Computed values

KTb2AgSe4 (potassium terbium silver selenide) [Cmcm]; r2SCAN+rVV10; volume of the conventional unit cell: 844.5 Å³; number of formula units Z: 4
Heusler Co2FeGe [Fm-3m]; revTPSS; volume of the unit cell (16 atoms): 181.3 Å³
Ba3LaC4 (barium lanthanum carbide) [I4/mmm]; MACE-MPA-0 (machine-learned potential) (remark: doubtful: it relaxed to a cell whose proportions differ from the given one's by over 8%); volume of the unit cell: 403.2 Å³; number of formula units Z: 2
Al6P2NAs3 [P31m]; SCAN; cell volume (12 atoms): 232.0 Å³
Cd3SeTe2 [P3m1]; PET-MAD-S 1.6 (machine-learned potential); cell volume V: 397.0 Å³; number of formula units Z: 2; volume per atom: 33.08 Å³
Ba3AlN3 (barium aluminum nitride) [P21/c]; r2SCANh; unit cell volume (Z = 4): 548.0 Å³; volume per atom: 19.57 Å³
intermetallic SrZnInGa2 [Imm2]; optB88-vdW; cell volume: 233.6 Å³; number of atoms in the cell: 10
TiWCN [P4/mmm]; PBEsol; unit-cell volume (4 atoms): 39.24 Å³
rocksalt KF; PBEsol; unit cell volume: 148.8 Å³; number of atoms in the cell: 8; volume per atom: 18.60 Å³
Rb2N2F [C2/m]; PBEsol; cell volume: 210.7 Å³; number of atoms in the cell: 10
Na2LaBiS4 (sodium lanthanum bismuth sulfide) [P2/m]; r²SCAN; conventional cell volume (8 atoms): 197.8 Å³
intermetallic MnRhGa2 [P4/mmm]; r²SCAN; unit cell volume (4 atoms): 55.80 Å³
BiInCl6 (bismuth indium chloride) [R-3]; vdW-DF-cx; cell volume (hexagonal axes, Z = 3): 633.3 Å³
La2IrO6 (lanthanum iridium oxide) [P21/c]; r²SCAN; cell volume: 264.1 Å³; number of formula units Z: 2
Cs2O (cesium oxide) [Fm-3m]; r2SCAN+rVV10; unit cell volume: 359.4 Å³; number of formula units Z: 4
HfVSe4 (hafnium vanadium selenide) [Cmmm]; PBEsol; unit cell volume (12 atoms): 273.7 Å³; volume per atom: 22.81 Å³
white tin (Sn); LDA; unit cell volume: 106.9 Å³; number of atoms in the cell: 4
Al5N3PAs [Imm2]; MACE-MPA-0 (machine-learned potential) (remark: doubtful: it relaxed to a cell whose proportions differ from the given one's by over 8%); unit-cell volume (Z = 2): 286.6 Å³
TlTmTe2 (thallium thulium telluride) [R-3m]; r2SCAN+rVV10; unit cell volume (hexagonal axes): 401.0 Å³; number of formula units Z: 3
2H-SiGe; PET-OMat-S (machine-learned potential); cell volume V: 87.79 Å³; number of formula units Z: 2
Rb2ZnPdF6 [I4/m]; r2SCAN+rVV10; volume of the unit cell (20 atoms): 307.2 Å³
ScPt5Sb (scandium platinum antimonide) [P4/mmm]; PBEsol; unit cell volume (7 atoms): 119.0 Å³; volume per atom: 17.00 Å³
BaSb4O6 [P4/mmm]; PBEsol; volume of the conventional unit cell: 173.9 Å³; number of atoms in the cell: 11
Sc3C4 (scandium carbide) [Cmcm]; r²SCAN; volume of the unit cell: 338.0 Å³; number of formula units Z: 4; volume per atom: 12.07 Å³